Calculated properties

With r²SCAN, we obtain for Ti substituting for Mo in MoFeGa in P-62m (1 in 9) (remark: doubtful: the average over energy may be far from the value at the Fermi level itself, and can even change the other way) a density of electronic states g(E) within roughly 0.4 eV on either side of the Fermi level of 0.464 states/eV per atom.
Calculations on NiZnAs in F-43m with mBEEF yield a density of electronic states g(E) within roughly 0.4 eV on either side of the Fermi level of 0.380 states/eV per atom.
Calculations on RuWO5 in Amm2 (under -0.75% of biaxial strain in the (100) plane (on the ordered crystal's own axes)) with DFT-LDA yield a density of electronic states g(E) within roughly 0.4 eV on either side of the Fermi level of 0.262 states/eV per atom.
Calculations on an Ir-on-Pt substitution in Pt2AgSe4 in I4_1/amd (1 in 8) with GGA-PBEsol yield a density of electronic states g(E) within roughly 0.4 eV on either side of the Fermi level of 0.402 states/eV per atom.
With GGA-PBEsol, we obtain for an Ag-on-Au substitution (3-fold site) in Sr3Au4Al2 in C2/m (1 in 12) a density of electronic states g(E) within roughly 0.4 eV on either side of the Fermi level of 0.562 states/eV per atom.
Calculations on HfWO4 in P4/nmm with AM05 yield a density of electronic states g(E) within roughly 0.4 eV on either side of the Fermi level of 0.698 states/eV per atom.
Calculations on ZrCu5 in P6/mmm with r²SCAN yield a density of electronic states g(E) within roughly 0.4 eV on either side of the Fermi level of 0.670 states/eV per atom.
Calculations on a neutral Rh vacancy (site 5 of 5) in WRh5 in Amm2 (36-atom cell) with BEEF-vdW yield a density of electronic states g(E) within roughly 0.4 eV on either side of the Fermi level of 1.103 states/eV per atom.